Calculated properties

Crystal	Symmetry	Theory	Elastic tensor component C44 [GPa]	Elastic tensor component C55 [GPa]	Elastic tensor component C66 [GPa]
Li3BS3	Pnma, No. 62	r²SCAN	16.8	11.9	8.2